Rh2Pt3Zn3 [Pmmm] | r2SCAN (remark: the crystal is unstable) | reaction energy for release of solid zinc 0.63 eV per Zn atom
Ba4Sb6O19 [I23, no. 197], Si dopant on a Sb site | r²SCAN with HSE06 band edges (remark: further charges may be stable) | PL band width W(300 K) for electron capture by the 0 state 0.51 eV
chalcopyrite CdGeAs2 | LAK | average volume per atom 26.8 Å^3/atom
Tl2Nb3Br9 [C2/m, no. 12] | r²SCAN+rVV10 | vibrational Helmholtz free energy at 50 K 22 meV/atom | vibrational Helmholtz free energy at 100 K 15 meV/atom | vibrational Helmholtz free energy at 200 K -13 meV/atom | vibrational Helmholtz free energy at 298 K -52 meV/atom | vibrational Helmholtz free energy at 600 K -215 meV/atom | vibrational Helmholtz free energy at 1000 K -491 meV/atom
La2Pd2Si [C2/c] | r2SCAN | ⟨V_Bader⟩(La) 22.0 Å³ | ⟨V_Bader⟩(Pd) 21.9 Å³ | ⟨V_Bader⟩(Si) 23.3 Å³
MgHg3Te4 [I-42m, no. 121], holes | r²SCAN + spin-orbit coupling (remark: The undoped crystal's own electrons and holes change the coefficient by 10 μV/K or more up to 10¹⁸ per cm³ at 300 K, up to 10¹⁹ at 600 K and up to 10¹⁹ at 900 K, and the second set's often at heavier doping and lower temperature too. Those values, of which some even have their sign reversed, hang on the gap, and on giving electrons and holes the same relaxation time. r2SCAN usually makes a gap too narrow. HSE06 gives these bands a gap of 0.54 eV) | Seebeck coefficient α for a doping density of 1e+18/cm³ at 600 K -53 uV/K | Seebeck coefficient α for a doping density of 1e+19/cm³ at 600 K 312 uV/K | Seebeck coefficient α for a doping density of 1e+20/cm³ at 600 K 176 uV/K | Seebeck coefficient α for a doping density of 1e+21/cm³ at 600 K 62 uV/K
Y2BiO2 (001) (I4/mmm) on a MgRh2O4 (100) (Fd-3m) substrate | r²SCAN+rVV10 (remark: this method failed a lab check: work of separation) | work per unit area to separate the interface into two free surfaces 3.63 J m-2
pilsenite (Bi4Te3) | PET-OMAD-S (machine-learned potential) | compression modulus 35 GPa